DFT-r2SCAN predicts that Mg2Cd2TeSe3 (Fmm2) has an energy relative to the C2 ordering of 0.770 meV per atom.
DFT-PBEsol gives SrYLuF8 (C2/c) an energy relative to the C2 ordering of -0.273 meV per atom.